Calculated properties

MACE-MPA-0 (machine-learned potential) run on Mn5Si3-type Zr5Si3, cadmium dopant on a silicon site, 1 in every 12 substituted finished: energy of substitution = 2.6 eV
LDA run on intermetallic Ti3Ni [Pm-3n], zinc dopant on a nickel site, 1 in every 8 substituted (remark: doubtful: it includes the strain energy of another functional's geometry) finished: energy of substitution = 0.1 eV
r²SCAN run on Cd2Zn5S7 (cadmium zinc sulfide) [R3m], phosphorus dopant on a sulfur site (site 5 of 7), 1 in every 21 substituted finished: energy of substitution = 2.7 eV
MS-PBEl run on wolframite-type indium vanadate [P2/c], bromine dopant on an oxygen site (2-fold site), 1 in every 16 substituted (remark: doubtful: it includes the strain energy of another functional's geometry) finished: energy of substitution = 2.5 eV